* orthorhombic SrYAuSe2S (space group Cmcm): HSE06 computed Eg (direct) 2.08 eV, computed Eg (with SOC) 2.03 eV, computed smallest direct gap including spin–orbit coupling (SOC) 2.03 eV
* ZnSn3(P2O7)2 (space group P21/c): HSE06 computed Eg (direct) 3.05 eV, computed Eg (with SOC) 2.88 eV, computed smallest direct gap including spin–orbit coupling (SOC) 3.01 eV
* PoO2 (space group Fm-3m): HSE06 computed Eg (direct) 4.25 eV, computed Eg (with SOC) 1.88 eV
* Ge3N4 (space group I-43d): HSE06 computed Eg (direct) 3.46 eV, computed Eg (with SOC) 3.42 eV